Computed values

GaBa3NaAs2Te2 (P21/c); r²SCAN+rVV10; E_form: -1.39 eV per atom
Ga2CaSSe3 (P1); PET-OMat-S+D3(BJ) (machine-learned potential); E_form: -1.01 eV per atom